Simulation summary

Q: What does r2SCAN meta-GGA give for tetragonal CaLi2SiO4 [No. 121]?
A: The S_vib at 50 K is 3.2 J/(mol K), the S_vib at 100 K is 20.8 J/(mol K), the S_vib at 200 K is 69.6 J/(mol K), the S_vib at 298 K is 117.6 J/(mol K), the S_vib at 600 K is 229.6 J/(mol K) and the S_vib at 1000 K is 324.0 J/(mol K).

Q: What does r2SCAN+U give for SmCrTeO6 [P-31c]?
A: The S_vib at 50 K is 10.8 J/(mol K), the S_vib at 100 K is 38.7 J/(mol K), the S_vib at 200 K is 101.7 J/(mol K), the S_vib at 298 K is 160.2 J/(mol K), the S_vib at 600 K is 290.7 J/(mol K) and the S_vib at 1000 K is 399.6 J/(mol K).

Task: estimate the r2SCAN meta-GGA result for Cu6TiMoSe8 [P-42m].
Answer: S_vib at 50 K 70 J/(mol K), S_vib at 100 K 202 J/(mol K), S_vib at 200 K 416 J/(mol K), S_vib at 298 K 560 J/(mol K), S_vib at 600 K 830 J/(mol K) and S_vib at 1000 K 1032 J/(mol K)

Q: What does r2SCAN meta-GGA give for tetragonal Bi2NdO4Br [No. 123]?
A: The S_vib at 50 K is 30.4 J/(mol K), the S_vib at 100 K is 82.4 J/(mol K), the S_vib at 200 K is 168.8 J/(mol K), the S_vib at 298 K is 232.8 J/(mol K), the S_vib at 600 K is 361.6 J/(mol K) and the S_vib at 1000 K is 460.8 J/(mol K).

Task: estimate the r2SCAN+U result for monoclinic MnP2O6 [No. 15].
Answer: S_vib at 50 K 9.9 J/(mol K), S_vib at 100 K 36.0 J/(mol K), S_vib at 200 K 92.7 J/(mol K), S_vib at 298 K 143.1 J/(mol K), S_vib at 600 K 261.0 J/(mol K) and S_vib at 1000 K 364.5 J/(mol K)

Q: What does r2SCAN meta-GGA give for NdBi2O4Cl [P4/mmm]?
A: The S_vib at 50 K is 25.6 J/(mol K), the S_vib at 100 K is 75.2 J/(mol K), the S_vib at 200 K is 160.0 J/(mol K), the S_vib at 298 K is 224.0 J/(mol K), the S_vib at 600 K is 352.0 J/(mol K) and the S_vib at 1000 K is 451.2 J/(mol K).

Task: estimate the r2SCAN+rVV10 result for PdSiS3 [C2/m].
Answer: S_vib at 50 K 12.0 J/(mol K), S_vib at 100 K 37.0 J/(mol K), S_vib at 200 K 85.5 J/(mol K), S_vib at 298 K 124.5 J/(mol K), S_vib at 600 K 203.5 J/(mol K) and S_vib at 1000 K 265.5 J/(mol K)

Task: estimate the r2SCAN meta-GGA result for trigonal Ba10P6O24S [No. 147].
Answer: S_vib at 50 K 127 J/(mol K), S_vib at 100 K 353 J/(mol K), S_vib at 200 K 722 J/(mol K), S_vib at 298 K 992 J/(mol K), S_vib at 600 K 1578 J/(mol K) and S_vib at 1000 K 2066 J/(mol K)

Q: What does r2SCAN meta-GGA give for triclinic Sr3Si2B6O16 [No. 2]?
A: The S_vib at 50 K is 22 J/(mol K), the S_vib at 100 K is 86 J/(mol K), the S_vib at 200 K is 230 J/(mol K), the S_vib at 298 K is 362 J/(mol K), the S_vib at 600 K is 697 J/(mol K) and the S_vib at 1000 K is 999 J/(mol K).

Task: estimate the r2SCAN+rVV10 result for WMoSe4 [P-3m1].
Answer: S_vib at 50 K 14.4 J/(mol K), S_vib at 100 K 51.6 J/(mol K), S_vib at 200 K 124.8 J/(mol K), S_vib at 298 K 177.6 J/(mol K), S_vib at 600 K 277.2 J/(mol K) and S_vib at 1000 K 352.8 J/(mol K)

Task: estimate the r2SCAN meta-GGA result for Cs2S2O3·H2O [C2/m].
Answer: S_vib at 50 K 51 J/(mol K), S_vib at 100 K 115 J/(mol K), S_vib at 200 K 205 J/(mol K), S_vib at 298 K 269 J/(mol K), S_vib at 600 K 403 J/(mol K) and S_vib at 1000 K 514 J/(mol K)

Q: What does r2SCAN+rVV10 give for tetragonal GaCd2CuTe4 [No. 121]?
A: The S_vib at 50 K is 68.0 J/(mol K), the S_vib at 100 K is 155.2 J/(mol K), the S_vib at 200 K is 275.2 J/(mol K), the S_vib at 298 K is 351.2 J/(mol K), the S_vib at 600 K is 488.0 J/(mol K) and the S_vib at 1000 K is 589.6 J/(mol K).

Task: estimate the r2SCAN meta-GGA result for Bi4MgO9 [P2/c].
Answer: S_vib at 50 K 39 J/(mol K), S_vib at 100 K 111 J/(mol K), S_vib at 200 K 241 J/(mol K), S_vib at 298 K 346 J/(mol K), S_vib at 600 K 563 J/(mol K) and S_vib at 1000 K 735 J/(mol K)

Q: What does r2SCAN meta-GGA give for orthorhombic GaAgLa2S5 [No. 36]?
A: The S_vib at 50 K is 42.3 J/(mol K), the S_vib at 100 K is 113.4 J/(mol K), the S_vib at 200 K is 230.4 J/(mol K), the S_vib at 298 K is 311.4 J/(mol K), the S_vib at 600 K is 461.7 J/(mol K) and the S_vib at 1000 K is 575.1 J/(mol K).

Q: What does r2SCAN+rVV10 give for Li(NH3)I [Cmc21]?
A: The S_vib at 50 K is 28.2 J/(mol K), the S_vib at 100 K is 60.6 J/(mol K), the S_vib at 200 K is 108.0 J/(mol K), the S_vib at 298 K is 141.6 J/(mol K), the S_vib at 600 K is 210.0 J/(mol K) and the S_vib at 1000 K is 267.6 J/(mol K).

Q: What does r2SCAN meta-GGA give for Y2O2(CN2) [P63/mmc]?
A: The S_vib at 50 K is 5.6 J/(mol K), the S_vib at 100 K is 28.0 J/(mol K), the S_vib at 200 K is 81.2 J/(mol K), the S_vib at 298 K is 126.7 J/(mol K), the S_vib at 600 K is 225.4 J/(mol K) and the S_vib at 1000 K is 306.6 J/(mol K).

Task: estimate the r2SCAN+U result for monoclinic MoVGa2O6 [No. 15].
Answer: S_vib at 50 K 9 J/(mol K), S_vib at 100 K 39 J/(mol K), S_vib at 200 K 113 J/(mol K), S_vib at 298 K 179 J/(mol K), S_vib at 600 K 326 J/(mol K) and S_vib at 1000 K 446 J/(mol K)

Task: estimate the r2SCAN meta-GGA result for tetragonal Be2Dy2GeO7 [No. 113].
Answer: S_vib at 50 K 12 J/(mol K), S_vib at 100 K 47 J/(mol K), S_vib at 200 K 126 J/(mol K), S_vib at 298 K 197 J/(mol K), S_vib at 600 K 364 J/(mol K) and S_vib at 1000 K 505 J/(mol K)

Task: estimate the r2SCAN meta-GGA result for orthorhombic ScCuBaSeS2 [No. 63].
Answer: S_vib at 50 K 24.6 J/(mol K), S_vib at 100 K 73.2 J/(mol K), S_vib at 200 K 153.0 J/(mol K), S_vib at 298 K 207.6 J/(mol K), S_vib at 600 K 308.4 J/(mol K) and S_vib at 1000 K 384.0 J/(mol K)

Q: What does r2SCAN meta-GGA give for Y4N2Te2S [C2/m]?
A: The S_vib at 50 K is 30.6 J/(mol K), the S_vib at 100 K is 93.6 J/(mol K), the S_vib at 200 K is 199.8 J/(mol K), the S_vib at 298 K is 275.4 J/(mol K), the S_vib at 600 K is 421.2 J/(mol K) and the S_vib at 1000 K is 533.7 J/(mol K).

Q: What does r2SCAN+U give for CoSbAsO6 [P-31c]?
A: The S_vib at 50 K is 6.3 J/(mol K), the S_vib at 100 K is 29.7 J/(mol K), the S_vib at 200 K is 88.2 J/(mol K), the S_vib at 298 K is 143.1 J/(mol K), the S_vib at 600 K is 272.7 J/(mol K) and the S_vib at 1000 K is 379.8 J/(mol K).

Task: estimate the r2SCAN+U result for Bi3CoO7 [Ama2].
Answer: S_vib at 50 K 26 J/(mol K), S_vib at 100 K 77 J/(mol K), S_vib at 200 K 175 J/(mol K), S_vib at 298 K 256 J/(mol K), S_vib at 600 K 427 J/(mol K) and S_vib at 1000 K 562 J/(mol K)

Task: estimate the r2SCAN+U+rVV10 result for CsTiBr3 [C2/m].
Answer: S_vib at 50 K 50.0 J/(mol K), S_vib at 100 K 108.5 J/(mol K), S_vib at 200 K 184.5 J/(mol K), S_vib at 298 K 232.0 J/(mol K), S_vib at 600 K 318.0 J/(mol K) and S_vib at 1000 K 381.5 J/(mol K)

Q: What does r2SCAN meta-GGA give for monoclinic AgGeF5 [No. 15]?
A: The S_vib at 50 K is 26.6 J/(mol K), the S_vib at 100 K is 66.5 J/(mol K), the S_vib at 200 K is 135.1 J/(mol K), the S_vib at 298 K is 188.3 J/(mol K), the S_vib at 600 K is 297.5 J/(mol K) and the S_vib at 1000 K is 383.6 J/(mol K).